DFT results

formula & space group & case & functional & result \\
\hline
Ge1 Pd1 Ti1 & P6̄2m & (112̄1) face, terminated by 2 Ge over 2 Ti & DFT (r2SCAN) & E_vac − E_F 4.5 eV \\
Bi2CdS4 & C2/m & - & r²SCAN+rVV10 shifted to the HSE06 gap & long-wavelength refractive index 3.20; ion-clamped dielectric constant 10.3; real refractive index (589 nm) 3.74; Δn (long-wavelength limit) 0.199; birefringence at 589 nm 0.244; absorption threshold for vertical transitions at α = 1 μm⁻¹ 2.31 eV \\
Fe3 Mn1 Nb8 O24 & P1 & - & r²SCAN+U & m_e* at 4° from b 3.6 m_0; electron effective mass at 30° from the normal to the bc plane 8.2 m_0; electron effective mass at 11° from [101] 17 m_0 \\
Co₃Al₂Si₃O₁₂ garnet & - & - & r²SCAN+U, Reuss's bound at 300 K & compression modulus 177 GPa \\
Hf1 Nb1 Ti1 & C2/m & - & DFT (r2SCAN) & L* 78; CIELAB red-green coordinate a* 2; yellowness (b*) 3; metric chroma C*_ab 3 \\
Sr2Pd4AuAs3 & P-4m2 & - & DFT (r2SCAN) & Pd–As nearest-neighbor distance 2.43 Å; Pd–Au nearest-neighbor distance 2.63 Å; Sr–Au nearest-neighbor distance 3.36 Å \\
In4AsP3 & Amm2 & holes & HSE06+SOC & peak τ-scaled power factor σS²/τ at 300 K under the constraint abs(S) ≥ 100 μV K⁻¹ 8.0 ×10¹⁰ W/(m K² s) \\
Bi(0001) on NbN(001) (rock salt structure) & - & - & r²SCAN+rVV10 & work of separation 0.880 J m⁻²; work of adhesion (capped at twice the metal surface energy) 0.622 J m⁻²; Young–Dupré contact angle 0 deg; interfacial distance 2.83 Å \\
In4 S2 Se3 Te1 & Pm & - & DFT (LDA) & computed band gap 0.0 eV \\
Fe2 O16 P4 Pb3 & P2₁/c & - & r²SCAN+U & second-order elastic constant C44 32.0 GPa; second-order elastic constant C55 33.4 GPa; second-order elastic constant C66 66.7 GPa; second-order elastic constant C15 8.9 GPa; second-order elastic constant C25 -3.7 GPa; second-order elastic constant C35 5.4 GPa \\
Al1 Au1 Te2 & Ibam & - & r²SCAN+rVV10 & average electron effective mass 0.25 m_0 \\
Tb3Al & Pm-3m & - & DFT (r2SCAN) & cell volume per atom 27 Å³/atom \\
Ag2 Cd1 Ge1 Se2 Te2 & C2 & p-type conduction & HSE06+SOC & highest power factor normalised by the relaxation time at 300 K 9.7 ×10¹⁰ W/(m K² s); highest power factor normalised by the relaxation time at 600 K 28 ×10¹⁰ W/(m K² s); highest power factor normalised by the relaxation time at 900 K 47 ×10¹⁰ W/(m K² s) \\
TaNiGe & Pnma & - & DFT (r2SCAN) & Ni quadrupolar coupling magnitude 8.43 MHz; position of the highest-frequency peak in the nickel NQR spectrum 4.36 MHz; EFG V_zz (Ge) 4.64 ×10²¹ V/m²; Ge quadrupolar asymmetry parameter η_Q 0.02; Ge quadrupolar coupling magnitude 22.0 MHz; position of the highest-frequency peak in the germanium NQR spectrum 3.67 MHz \\
Ni3Ga2Al & P-3m1 & Zn substituting for Ga, 1 in 12 & DFT (r2SCAN) & electronic DOS in a window of about ±0.4 eV centered on the Fermi energy 0.456 states/eV per atom \\
Bi1 Ga1 O3 & Pcca & (101) face & DFT (r2SCAN) & surface energy 0.7 J m⁻² \\